r²SCAN gives the (100) surface of Hf8C2O (space group C2/m) an electron work function of 3.66 eV.
r²SCAN predicts that the (100) face of MnCo4Al5 (space group P4/m, tetragonal) has an electron work function of 4.13 eV.
r²SCAN gives the (110) surface of TiRhCu (space group I4mm) (4.4 Å film) an electron work function of 4.45 eV.
r²SCAN predicts that the (104) surface of Ti5Nb3 (space group P4/mmm) has an electron work function of 4.36 eV.
r²SCAN predicts that the (11-21) surface of Hf2Ta2Al3 (space group P6/mmm) has an electron work function of 4.24 eV.
r²SCAN predicts that the (01-11) face of LiPd2Al3 (space group P-3m1, trigonal) has an electron work function of 3.80 eV.
HSE predicts that the (010) face of BaPd2Al5 (space group Immm, orthorhombic) (11.0 Å thick film) has an electron work function of 3.41 eV.
r²SCAN gives the (11-20) face of Fe6Ge2Si (space group P-62m, hexagonal) (top layer 2 Fe, then Ge2Si) an electron work function of 4.16 eV.
r²SCAN gives the (110) face of Hf3Fe2In (space group P4/mmm, tetragonal) (12.9 Å thick film) an electron work function of 4.32 eV.
r²SCAN gives the (010) face of BaCuGa (space group Pnma, orthorhombic) an electron work function of 2.58 eV.
r²SCAN predicts that the (001) face of InTe2 (space group Cmcm, orthorhombic) has an electron work function of 4.36 eV.
r²SCAN+rVV10 gives the (112) face of AgCuZnSnTe4 (space group I-4, tetragonal) (top layer AgCuZnSn, then 2 Te) an electron work function of 4.43 eV.
r²SCAN+rVV10 predicts that the (10-11) face of Hg9Al2Ge4F24 (space group P-3, trigonal) has an electron work function of 5.48 eV.
r²SCAN+rVV10 gives the (10-11) surface of SrPtSb (space group P-6m2) (ending in Pt over Sr) an electron work function of 3.88 eV.
GGA-PBEsol predicts that the (100) surface of Zr4NiS8 (space group C2/m) (4.2 Å film) has an electron work function of 4.83 eV.
HSE gives the (010) surface of La3Pd3Ge (space group Imm2) (8.6 Å film) an electron work function of 3.20 eV.
r²SCAN predicts that the (10-11) surface of TiCo6Sn6 (space group P6/mmm) (12.0 Å film) (remark: doubtful) has an electron work function of 4.49 eV.
r²SCAN gives the (001) face of EuCo2As2 (space group I4/mmm, tetragonal) (top layer a half-occupied layer of Eu, then As) an electron work function of 2.14 eV.
r²SCAN predicts that the (111) face of Y2In (space group Pnma, orthorhombic) has an electron work function of 2.98 eV.
r²SCAN predicts that the (210) face of MoCoP (space group Pnma, orthorhombic) (top layer P, then Mo) has an electron work function of 4.61 eV.
r²SCAN predicts that the (101) face of ErCo2Si2 (space group I4/mmm, tetragonal) (top layer Co, then Si) has an electron work function of 4.84 eV.
GGA-PBEsol predicts that the (11-20) face of VCoSi (space group R-3m, rhombohedral) (7.5 Å thick film) (remark: doubtful) has an electron work function of 4.65 eV.
DFT-LDA gives the (110) face of MgPd2Ga (space group Fm-3m, cubic) (6.5 Å thick film) an electron work function of 4.60 eV.
r²SCAN predicts that the (0001) face of CoIr2 (space group P63/mmc, hexagonal) has an electron work function of 5.36 eV.
GGA-PBEsol predicts that a (110)-oriented slab of VMnAl2 (roughly 12 Å in thickness, outermost Al sites occupied by In) (remark: doubtful) has an electron work function of 4.35 eV.
HSE gives the (11-20) face of Ni3Au2CuSn6 (space group P-31m, trigonal) (7.0 Å thick film) an electron work function of 4.09 eV.
r²SCAN predicts that the (120) face of Ta8B11 (space group Imm2, orthorhombic) has an electron work function of 4.32 eV.
TASK gives a (10-10)-oriented slab of PdAuSb2 (with a thickness of about 15 Å) an electron work function of 4.45 eV.
r²SCAN+rVV10 gives the (023) face of MgTi2O4 (space group Cmcm, orthorhombic) an electron work function of 3.40 eV.
r²SCAN gives the (10-11) face of C36 HfZn2 (top layer Zn, then Hf) an electron work function of 3.89 eV.
mBEEF gives the (100) surface of CaNi2Ga2 (space group P4/nmm) (4.1 Å film) (remark: doubtful) an electron work function of 2.87 eV.
r²SCAN gives the (101) surface of VH2 (space group I4/mmm) (ending in H over V) an electron work function of 4.30 eV.